With r2SCAN with HSE06 band edges, we obtain for phosphorus replacing sulfur (P_{S}) in cubic Na₂S a (+2/+1) double donor level above the valence band of 0.24 eV, a (+2/+1) double donor level below the conduction band of 3.29 eV, a (+1/0) donor level above the valence band of 0.81 eV, a (+1/0) donor level below the conduction band of 2.72 eV, a (0/-1) acceptor level above the valence band of 2.21 eV and a (0/-1) acceptor level below the conduction band of 1.31 eV.
Calculations on the (100) surface plane of monoclinic CoNi₂Au₃Sn₆ in C2/m (6.3 Å thick film) with r2SCAN+rVV10 (remark: doubtful: it includes the strain energy of another functional's geometry) yield a specific surface energy of 1.39 J m-2.
Calculations on hole carriers in monoclinic Na₂GeS₃ in P2₁/c with r2SCAN + SOC yield a thermopower at 600 K for a doping level of 1e+18 cm⁻³ of 641 μV K⁻¹, a thermopower at 600 K for a doping level of 1e+19 cm⁻³ of 443 μV K⁻¹, a thermopower at 600 K for a doping level of 1e+20 cm⁻³ of 253 μV K⁻¹ and a thermopower at 600 K for a doping level of 1e+21 cm⁻³ of 102 μV K⁻¹.
Calculations on fluorine replacing sulfur (F_{S}) in orthorhombic YPS in Pnma (4c site (0.01, 0.25, 0.32)) with r2SCAN with HSE06 band edges yield a (+1/0) donor level above the valence band of 0.89 eV and a (+1/0) donor level below the conduction band of 0.02 eV.